Computed values

[r²SCAN with HSE06 band edges] Ruddlesden-Popper Ca3Ti2O7, Ca-on-Ti antisite defect (CaTi): transition level above valence band (-1/-2) = 1.31 eV, transition level below conduction band (-1/-2) = 2.75 eV